DFT results

NbB(111) on Ta₃N₅(001) by r2SCAN+rVV10 (remark: this method failed a lab check: work of separation) → work of separation 3.27 J/m²
InN(0001)A on PtS₂(0001) by r2SCAN+rVV10 → work of separation 1.13 J/m², shortest distance across 1.58 Å
CoSi(100) on PbSe(100) by r2SCAN+rVV10 (remark: this method failed a lab check: work of separation) → work of separation 1.39 J/m²
Ni(111)/β-YF3-structured YF₃(010) stack by r2SCAN+rVV10 (remark: this method failed a lab check: a work of adhesion's change between two substrates) → work of separation 0.480 J/m², work of adhesion (at most twice the metal's surface energy) 0.475 J/m², contact angle 144 degrees
CuSe₂(010) on In₄Sn₃O₁₂(001) by r2SCAN+rVV10 (remark: this method failed a lab check: work of separation) → work of separation 0.78 J/m²
Fm-3m NaF(100) on C2/c BiVO4(010) by r2SCAN+rVV10 → work of separation 0.387 J/m², shortest distance across 2.29 Å, interface dipole -1.64 eV
V₅Si₃(110) on Ni₃N(0001) by r2SCAN+rVV10 → work of separation 5.39 J/m², shortest distance across 1.86 Å, contact potential -1.35 eV
Pt(111)/N-terminated ε-Fe2N-structured Ta₂N(−12−11) stack by r2SCAN+rVV10 (remark: this method failed its lab check) → work of separation 4.12 J/m², work of adhesion (at most twice the metal's surface energy) 4.12 J/m², contact angle 16 degrees
VH₂(111) on HfS₂(0001) by r2SCAN+rVV10 (remark: this method failed a lab check: work of separation) → work of separation 0.47 J/m²
NiGe(001) on FeAs₂(010) by r2SCAN+rVV10 (remark: this method failed a lab check: work of separation) → work of separation 2.41 J/m²
Na(100) on V₅Si₃(100) by r2SCAN+rVV10 → work of separation 1.47 J/m², shortest distance across 2.81 Å, contact potential -2.19 eV
Ta(110) on DyCl₃(010), fit 2 by r2SCAN+rVV10 (remark: this method failed a lab check: work of separation) → work of separation 0.394 J/m²
KF(100) on YScO₃(100) by r2SCAN+rVV10 → work of separation 0.689 J/m², shortest distance across 2.13 Å, interface dipole -2.67 eV
Pt(111) on Pd₂Ge(10-10), fit 2 by r2SCAN+rVV10 → work of separation 3.58 J/m², shortest distance across 2.43 Å, contact potential 1.10 eV
VRh₃(110) on NiSi₂(110), fit 2 by r2SCAN+rVV10 → work of separation 4.42 J/m², shortest distance across 2.31 Å, contact potential -0.530 eV
Fd-3m HfMo2(100) on Pnma TiSi(110) by r2SCAN+rVV10 → work of separation 4.49 J/m², shortest distance across 2.37 Å, contact potential -0.550 eV
Ru₂B₃(10-11) on Au(111) by r2SCAN+rVV10 → work of separation 3.06 J/m², shortest distance across 2.18 Å, contact potential 0.190 eV
Zr₅Te₄(110) on NaBr(100) by r2SCAN+rVV10 (remark: this method failed a lab check: work of separation) → work of separation 0.325 J/m²
Ba₂TiO₄(010) on AlGaN₂(010) [wurtzite (10-10)] by r2SCAN+rVV10 → work of separation 0.97 J/m², shortest distance across 1.85 Å, interface dipole -1.42 eV
Ge₂ON₂(100) on CuGaS₂(101) by r2SCAN+rVV10 → work of separation 1.71 J/m², shortest distance across 1.81 Å, interface dipole 2.26 eV
P63/mmc InSe(0001) on Pmc21 ScAlN2(010) [wurtzite (10-10)] by r2SCAN+rVV10 → work of separation 0.63 J/m², shortest distance across 3.04 Å, interface dipole 0.63 eV
P63/mmc Co(10-11) on P2/c NiWO4(010) by r2SCAN+rVV10 (remark: this method failed a lab check: work of separation) → work of separation 1.67 J/m²
P42/mnm RuO2(100) on F-43m BP(110) by r2SCAN+rVV10 (remark: this method failed a lab check: work of separation) → work of separation 4.57 J/m²
BaO₂(001) on NiSi₃P₄(100) by r2SCAN+rVV10 → work of separation 1.14 J/m², shortest distance across 1.52 Å, interface dipole -0.159 eV